Calculated properties

Task: estimate the PET-MAD-S 1.6 (machine-learned potential) result for AuInSn3 (Cc).
Answer: cell volume (Z = 4) 503.8 Å³ and volume per atom 25.19 Å³

Task: estimate the DFT-HSE06 result for Al3N2As (P3m1).
Answer: cell volume 82.25 Å³ and number of formula units Z 1